[r2SCAN meta-GGA] BaZnPF (space group P4/nmm), (102) surface, ending in ZnF over Ba, from the bulk band edges: surface ionization energy = 3.6 eV
[HSE06 hybrid DFT] F3Ge3O4P (space group P1), (1-11) surface, terminated by F (out of OF), with O beneath, from the bulk band edges: surface ionization energy = 7.9 eV
[r2SCAN meta-GGA] ordered Cd0.75Zn0.25O (space group Pmn2_1), (100) surface, CdZnO2-terminated, with O beneath, from the bulk band edges: surface ionization energy = 6.2 eV
[r2SCAN meta-GGA] 6H-perovskite Ba3BiO9Ru2, (010) surface, terminated by half a plane of Ba2Bi2, with O beneath, from the bulk band edges: surface ionization energy = 3.2 eV
[DFT-LDA] O4SnZr (space group I-4m2), (100) surface, 9.9 Å film: surface ionization energy = 6.7 eV
[r2SCAN+rVV10] GaRhSe3 (space group P2_1/m), freestanding sheet, 3 layers: surface ionization energy = 5.7 eV
[HSE06 hybrid DFT] CsTi2Cl7 (space group P21/m), (10-1) surface, ending in Cl over 2 Cl, from the bulk band edges: surface ionization energy = 6.7 eV
[r2SCAN+rVV10] As2Eu3S8 (space group R-3c), (10-11) surface, S-terminated, with As beneath, from the bulk band edges: surface ionization energy = 4.7 eV
[HISS] zirconium(IV) nitride (space group R-3m), (11-20) surface, 3.4 Å film: surface ionization energy = 5.0 eV
[HSE06 hybrid DFT] Li2S3Sn (space group C2/c), (101) surface, Li2S3Sn-terminated, with Li2S3Sn beneath, from the bulk band edges: surface ionization energy = 6.4 eV
[HSE06 hybrid DFT] Tl2Sn2S3 (space group C2/c), (110) surface, ending in Tl over S, from the bulk band edges: surface ionization energy = 4.6 eV
[r2SCAN meta-GGA] Ca2Ti3O8 (space group C2/m), (31-1) surface: surface ionization energy = 6.9 eV
[HSE06 hybrid DFT] Ca2CrN3 (space group P-1), (001) surface, N-terminated, with Ca beneath, from the bulk band edges: surface ionization energy = 4.7 eV
[HISS+SOC] Ag2SiTe3 (space group Cc), (010) surface, 6.6 Å film: surface ionization energy = 5.8 eV
[HSE06 hybrid DFT] Ba2CuO3 (space group Immm), (101) surface, Ba-terminated, with O beneath, from the bulk band edges (remark: The ionisation energy lies outside the usual range, so it may be wrong): surface ionization energy = 2.4 eV
[r2SCAN+rVV10] Bi2Br7Cs (space group P-1), (001) surface, Br-terminated, with Br and Bi beneath, from the bulk band edges: surface ionization energy = 7.3 eV
[HSE06 hybrid DFT] CrN2Sc (space group R-3m), (11-26) surface, N-terminated, with ScCr beneath, from the bulk band edges: surface ionization energy = 5.0 eV
[HSE06 hybrid DFT] B2K3Nb3O12 (space group P-62m), (10-10) surface, terminated by half a plane of O, with K beneath, from the bulk band edges: surface ionization energy = 8.0 eV
[r2SCAN+rVV10] ordered Hg0.25Cd0.75Te (space group P-43m), (100) surface, terminated by Hg (out of HgCd), with 2 Te beneath, from the bulk band edges: surface ionization energy = 5.2 eV
[r2SCAN meta-GGA] MgO5Zr2 (space group Cmcm), (001) surface, terminated by half a plane of MgO, with O beneath, from the bulk band edges: surface ionization energy = 6.4 eV
[r2SCAN meta-GGA] BaCaSn (space group Pnma), (100) surface, Ba-terminated, with Ca beneath, from the bulk band edges: surface ionization energy = 2.1 eV
[r2SCAN meta-GGA] SiPN3 (space group P21), (10-1) surface: surface ionization energy = 7.0 eV
[r2SCAN meta-GGA] HP2-SiS2 (space group P21/c), (111) surface, ending in S over Si and 4 S, from the bulk band edges: surface ionization energy = 7.0 eV
[HSE06 hybrid DFT] BaF6Ge2 (space group C2/c), (11-1) surface, F-terminated, with F (out of GeF), Ge (out of GeF) and F beneath, from the bulk band edges: surface ionization energy = 7.2 eV